First-principles data

## InZnY2 in Imm2
PET-MAD-S 1.6 (machine-learned potential) results
volume of the unit cell (8 atoms): 198.5 Å³
volume per atom: 24.82 Å³